DFT results

Crystal & Space group & System & Method & Remark & Result \\
\hline
triclinic AlPSeS3 & P1 & at a temperature of 600 K & r2SCAN & - & a-axis lattice thermal conductivity of a single 100 nm grain 2.0 W/m-K; intragrain lattice thermal conductivity along b for a grain size of 100 nm 1.9 W/m-K; single-grain lattice thermal conductivity κl (c axis, 100 nm grain) 2.1 W/m-K \\
triclinic PtNi7Si8 & P-1 & at a temperature of 300 K & r2SCAN & metallic, and in good metals electrons carry most of the heat; the lattice part leaves out scattering by electrons, so may be too high & a-axis lattice thermal conductivity of a single 100 nm grain 3.2 W/m-K; intragrain lattice thermal conductivity along b for a grain size of 100 nm 3.2 W/m-K; single-grain lattice thermal conductivity κl (c axis, 100 nm grain) 3.0 W/m-K \\
rhombohedral AlLu3O6 & R-3 & at a temperature of 300 K & r2SCAN & - & a-axis lattice thermal conductivity of a single 100 nm grain 5.7 W/m-K; intragrain lattice thermal conductivity along b for a grain size of 100 nm 5.7 W/m-K; single-grain lattice thermal conductivity κl (c axis, 100 nm grain) 4.9 W/m-K \\
orthorhombic Al2MnTeO8 & Cmmm & at a temperature of 300 K & r²SCAN+U & - & a-axis lattice thermal conductivity of a single 100 nm grain 20 W/m-K; intragrain lattice thermal conductivity along b for a grain size of 100 nm 12 W/m-K; single-grain lattice thermal conductivity κl (c axis, 100 nm grain) 25 W/m-K \\
monoclinic NiS2C2N2 & C2/m & at a temperature of 300 K & r²SCAN+rVV10 & - & single-grain lattice thermal conductivity κl (c axis, 100 nm grain) 1.5 W/m-K \\
Ag2ZnSnTe2S2 & Fmm2 & at 300 K & r²SCAN+rVV10 & - & a-axis lattice thermal conductivity of a single 100 nm grain 1.2 W/m-K; intragrain lattice thermal conductivity along b for a grain size of 100 nm 0.98 W/m-K; single-grain lattice thermal conductivity κl (c axis, 100 nm grain) 0.46 W/m-K \\
LiMnO4 & Cmcm & at 300 K & r2SCAN & - & a-axis lattice thermal conductivity of a single 100 nm grain 2.2 W/m-K; intragrain lattice thermal conductivity along b for a grain size of 100 nm 1.4 W/m-K; single-grain lattice thermal conductivity κl (c axis, 100 nm grain) 1.1 W/m-K \\
monoclinic Er3CeS6 & P2_1/m & at a temperature of 300 K & r2SCAN & - & a-axis lattice thermal conductivity of a single 100 nm grain 1.6 W/m-K; intragrain lattice thermal conductivity along b for a grain size of 100 nm 3.2 W/m-K; single-grain lattice thermal conductivity κl (c axis, 100 nm grain) 2.0 W/m-K \\
monoclinic Ti4K2O9 & C2/m & at a temperature of 600 K & r2SCAN & - & a-axis lattice thermal conductivity of a single 100 nm grain 0.91 W/m-K; intragrain lattice thermal conductivity along b for a grain size of 100 nm 2.6 W/m-K; single-grain lattice thermal conductivity κl (c axis, 100 nm grain) 1.7 W/m-K \\
rhombohedral CaMnB2O6 & R-3 & at a temperature of 600 K & r²SCAN+U & - & a-axis lattice thermal conductivity of a single 100 nm grain 6.3 W/m-K; intragrain lattice thermal conductivity along b for a grain size of 100 nm 6.3 W/m-K; single-grain lattice thermal conductivity κl (c axis, 100 nm grain) 2.9 W/m-K \\
orthorhombic ZnBa2P2 & Ibam & at a temperature of 600 K & r²SCAN+rVV10 & - & a-axis lattice thermal conductivity of a single 100 nm grain 0.89 W/m-K; intragrain lattice thermal conductivity along b for a grain size of 100 nm 0.68 W/m-K; single-grain lattice thermal conductivity κl (c axis, 100 nm grain) 1.1 W/m-K \\
hexagonal AgY3SiS7 & P6_3 & at a temperature of 600 K & r2SCAN & - & a-axis lattice thermal conductivity of a single 100 nm grain 0.71 W/m-K; intragrain lattice thermal conductivity along b for a grain size of 100 nm 0.71 W/m-K; single-grain lattice thermal conductivity κl (c axis, 100 nm grain) 1.3 W/m-K \\